When CrGeSbO6 [P42nm] is calculated with r²SCAN+U, the Weiss temperature is -11 K.
We ran r²SCAN+U on Sr2Cr2O7 [C2/m] and found that its Weiss temperature is 281 K.
We ran r²SCAN+U on TlCuS2O8 [P-3, trigonal] and found that its Weiss temperature is 69 K.
We ran r2SCAN on Y2RuGe2 [C2/m] and found that its Weiss temperature is 33 K.
We ran r²SCAN+U on Co3Mg2O8 [P63mc, hexagonal] and found that its Weiss temperature is 85 K.
When InAgRbF6 [C2, monoclinic] is calculated with r2SCAN, the Weiss temperature is 1.3 K.
When TaTiSr2O6 [P-1, triclinic] is calculated with r²SCAN+U, the Weiss temperature is -85 K.
When CuBa2TeO6 [I4/mmm, tetragonal] is calculated with r2SCAN, the Weiss temperature is -59 K.